PBEsol predicts that Hf2CrZn in P4/mmm has a cell volume (Z = 1) of 66.95 Å³. r²SCAN gives NbTiGe2 in P2/m a cell volume of 65.64 Å³ and a number of atoms in the cell of 4. r²SCAN predicts that Zr4ZnAl in I422 has a cell volume of 245.2 Å³ and a number of formula units Z of 2. HSE06+D3 gives C28H2O10N28S4 in P-1 a cell volume of 932.4 Å³ and a number of formula units Z of 1. r²SCAN gives SrCoGaO6 in P-31c a cell volume of 233.8 Å³, a number of formula units Z of 2 and a volume per atom of 12.99 Å³. PBE predicts that antifluorite Na2Se has a cell volume of 327.7 Å³ and a number of formula units Z of 4. OFR2 gives AgCu in P4/mmm a cell volume of 28.25 Å³ and a number of formula units Z of 1. r2SCAN+U+rVV10 predicts that LuCu3O6 in C2/m has a cell volume (Z = 4) of 460.8 Å³. optB88-vdW gives InAlSb2 in Pmm2 a cell volume (12 atoms) of 395.7 Å³ and a volume per atom of 32.97 Å³. optPBE-vdW gives GaGe2SbSe5 in P3m1 a cell volume (9 atoms) of 230.3 Å³. r²SCAN gives ThNiAl in P-62m a cell volume (9 atoms) of 173.8 Å³. r2SCAN+rVV10 predicts that PbMn2O3(CO3) in R-3 has a cell volume (hexagonal axes, 60 atoms) of 811.8 Å³.